Computed values

| Crystal | Space group | Case | Functional | Remark | Result |
|---|---|---|---|---|---|
| NiAgSrF6 | P2_1/c, monoclinic | - | r2SCAN+U | - | calculated band gap 0.44 eV |
| Np3CeCs4Se8 | R-3m, rhombohedral | neptunium-237 Mössbauer spectra | r2SCAN+rVV10 | - | Np isomer shift δ (vs. NpAl2) 25 mm/s |
| InTl2KBr4 | P2/m, monoclinic | -1.6% biaxial strain in the (100) plane | r²SCAN | - | direction-averaged optical dielectric constant 4.237; directionally averaged long-wavelength refractive index 2.058 |
| CuRb2Cl4 | Cmce, orthorhombic | - | r2SCAN0 | - | net magnetization 0.14 μB/atom |
| Al8Ir4Ti3 | Fm-3m, cubic | - | r²SCAN | - | bulk modulus 176 GPa |
| BaPd(PO4)2 | C2/m | - | r2SCAN + spin-orbit coupling | The undoped crystal's own electrons and holes change the coefficient by 10 μV/K or more up to 10¹⁸ per cm³ at 900 K, and the second set's often at heavier doping and lower temperature too. Those values hang on the gap, and on giving electrons and holes the same relaxation time. r2SCAN usually makes a gap too narrow. HSE06 gives these bands a gap of 2.62 eV | intrinsic Seebeck coefficient along the direction of highest electrical conductivity at 600 K -472 μV K⁻¹; intrinsic Seebeck coefficient along the direction of highest electrical conductivity at 900 K -321 μV K⁻¹; 600 K undoped thermopower along the axis of second-highest σ 395 μV K⁻¹; 900 K undoped thermopower along the axis of second-highest σ 437 μV K⁻¹; Seebeck coefficient α without doping (third most conductive axis, T = 600 K) -756 μV K⁻¹; Seebeck coefficient α without doping (third most conductive axis, T = 900 K) -454 μV K⁻¹ |
| Pb2YSbO6 | C2/c | - | r²SCAN | - | second-order elastic constant C46 11.6 GPa |
| Fm-3m TaC(100) on Pnma CaSc2O4(001) | - | - | r2SCAN+rVV10 | - | minimum atom–atom distance between film and substrate 2.10 Å; interface dipole potential 0.77 eV |
| fluorite-type In2Pt | - | - | r²SCAN | - | √⟨u²⟩ per Cartesian component for Pt at 298 K 0.090 Å; √⟨u²⟩ per Cartesian component for In at 298 K 0.091 Å |
| ZrAgSi2O7 | C2, monoclinic | at 300 K | r²SCAN | - | phonon frequency below which 50% of the heat is carried for a grain size of 100 nm 90 cm^-1; phonon frequency below which 90% of the heat is carried for a grain size of 100 nm 321 cm^-1 |
| PtPd5Fe6 | Immm, orthorhombic | - | r²SCAN | metallic, and in good metals electrons carry most of the heat | B/G 2.44; longitudinal acoustic velocity 5.17 km/s; speed of sound (transverse waves) 2.66 km/s; average sound velocity 2.98 km/s; Debye temperature 371 K; minimal lattice thermal conductivity (k_min) 1.0 W/(m K) |
| GaIn2As3 | I-4m2, tetragonal | - | r²SCAN | - | E_f -0.39 eV per atom |
| Ti3Pt4Si4 | Immm | - | r²SCAN | - | shear modulus of elasticity 81.1 GPa; modulus of elasticity 213 GPa; transverse contraction ratio 0.32; ρ_calc 10.3 g/cc; bulk modulus (K) 193 GPa; universal anisotropy index (5G_V/G_R + K_V/K_R − 6) 0.11 |
| FeCsP2O7 | P2_1/c, monoclinic | - | r2SCAN+U | - | shear modulus of elasticity 40.6 GPa; modulus of elasticity 100 GPa; transverse contraction ratio 0.23; ρ_calc 3.83 g/cc; bulk modulus (K) 61.8 GPa; universal anisotropy index (5G_V/G_R + K_V/K_R − 6) 0.19 |
| LaMg2Al2 | I4/mmm | - | r²SCAN | - | dip position in the reflection spectrum 490 nm; reflectance at the local minimum of the reflection spectrum 55 % |
| YScO4 | Cm, monoclinic | at 300 K | r²SCAN | - | phononic part of the thermal conductivity 12 W/(m K); lattice thermal conductivity without isotope scattering 12 W/(m K); lattice thermal conductivity κ_L for 100 nm grains 8.2 W/(m K); lattice thermal diffusivity α_L 4.6 mm²/s; C_V per unit volume 2.71 MJ/(m³ K); heat-capacity-weighted anharmonic linewidth (% of frequency) 1.6 |